crystal, symmetry, functional, result
cubic Ta2Hf, "Fd-3m, #227", WC, unit cell volume 467.0 Å³; number of atoms in the cell 24
tetragonal CrSO4Cl, "P4/nmm, #129", DFT-r2SCAN, unit cell volume (14 atoms) 186.2 Å³
orthorhombic Ga2Sc, "Cmcm, #63", DFT-PBEsol, unit cell volume 214.6 Å³; number of atoms in the cell 12; volume per atom 17.88 Å³
cubic Au3Ba4Ge20, "Pm-3n, #223", DFT-r2SCAN, unit cell volume (Z = 2) 1273 Å³
hexagonal In14Hg6BaSe14, "P-6, #174", r2SCAN+rVV10, unit cell volume 1055 Å³; number of atoms in the cell 35
tetragonal Fe4ThYB4, "P4/mmm, #123", DFT-r2SCAN, unit cell volume 124.9 Å³; number of atoms in the cell 10
HfNb2CN2, C2/m, DFT-r2SCAN, unit cell volume 135.3 Å³; number of formula units Z 2; volume per atom 11.27 Å³
tetragonal sodium tantalate, -, MACE-MPA-0+D3(BJ) (machine-learned potential), unit cell volume (10 atoms) 120.3 Å³
Sc4Ir3Pd, Cmmm, DFT-r2SCAN, unit cell volume (Z = 2) 271.3 Å³
monoclinic MoTi3Zr2N6, "Cm, #8", PET-OMat-S (machine-learned potential), unit cell volume 254.3 Å³; number of formula units Z 2
HfMo3Cr2N6, P3m1, DFT-r2SCAN, unit cell volume (Z = 1) 116.1 Å³
monoclinic W8Ta2Zr, "C2/m, #12", DFT-r2SCAN, unit cell volume (22 atoms) 366.1 Å³
orthorhombic NiZrGeSi, "Pmn21, #31", SG4, unit cell volume 118.0 Å³; number of formula units Z 2
Pd, Cmcm, EAM (force field), unit cell volume 60.84 Å³; number of atoms in the cell 4
tetragonal CuScSe2, "P-421m, #113", MACE-MPA-0 (machine-learned potential), unit cell volume 163.3 Å³; number of formula units Z 2
normal spinel Mg2TiO4, Fd-3m, DFT-PBEsol, unit cell volume (Z = 8) 587.9 Å³
orthorhombic strontium hydride, -, HSE06+D3, unit cell volume 168.1 Å³; number of atoms in the cell 12
monoclinic NiPt3Ge2Si2, "Pm, #6", DFT-PBEsol, unit cell volume 118.3 Å³; number of formula units Z 1
Ir8Si, I4/mmm, MACE-MPA-0 (machine-learned potential), unit cell volume 256.1 Å³; number of formula units Z 2
hexagonal Au2Pd3Ca, "P6/mmm, #191", MS-B86bl, unit cell volume (Z = 1) 113.0 Å³
tetragonal Pd3MnTi4, "P4/mmm, #123", DFT-PBEsol, unit cell volume 116.0 Å³; number of formula units Z 1
orthorhombic AgSeVO5, "Pbcm, #57", DFT-PBEsol, unit cell volume (32 atoms) 423.0 Å³; volume per atom 13.22 Å³
orthorhombic ZnHgCd2Se2S2, "Pmm2, #25", MACE-MPA-0 (machine-learned potential), unit cell volume 213.3 Å³; number of formula units Z 1
paraelectric hexagonal yttrium manganite, -, PET-OMat-S (machine-learned potential), unit cell volume 128.8 Å³; number of formula units Z 2